First-principles data

At the r²SCAN level, Na4CdS3 (Imm2) shows a unit cell volume of 391.0 Å³ and a number of formula units Z of 2.
According to r2SCAN+rVV10, Sn5Te6 (R-3m) has a volume of the unit cell (hexagonal axes) of 1055 Å³ and a number of atoms in the cell of 33.
At the r2SCAN+rVV10 level, B₄PAs₂Sb (R3m) shows a unit cell volume (hexagonal axes, 24 atoms) of 339.9 Å³ and a volume per atom of 14.16 Å³.
At the PET-OMat-S (machine-learned potential) level, VTiO₄ (P-42₁m) shows a cell volume V of 125.9 Å³ and a number of atoms in the cell of 12.
According to GGA-PBEsol, KAlSiO4 (I-4) has a volume of the unit cell of 216.1 Å³, a number of formula units Z of 2 and a volume per atom of 15.44 Å³.
At the r²SCAN level, Zr₂B₃ (Cmcm) shows a unit cell volume (20 atoms) of 231.4 Å³.
At the PET-MAD-S 1.6 (machine-learned potential) level, WMo2N3 (P63/mmc) shows a volume of the conventional unit cell (Z = 2) of 119.8 Å³.
According to rev-vdW-DF2, PtHfTe₄ (P1) has a cell volume V of 677.4 Å³, a number of formula units Z of 4 and a volume per atom of 28.22 Å³.
At the PET-MAD-S 1.6 (machine-learned potential) level, ZnCdSe₂ (P-4m2) shows a volume of the unit cell of 102.5 Å³ and a number of atoms in the cell of 4.
At the r2SCAN+rVV10 level, ScSiBi₄ (P4/nmm) shows a unit cell volume (12 atoms) of 346.4 Å³.
At the GGA-PBEsol level, YYbO₄ (Cm) shows a conventional cell volume of 146.9 Å³, a number of atoms in the cell of 12 and a volume per atom of 12.24 Å³.
At the r²SCAN level, Ti₂GeO₂ (P6₃/m) shows a unit-cell volume of 386.1 Å³, a number of atoms in the cell of 30 and a volume per atom of 12.87 Å³.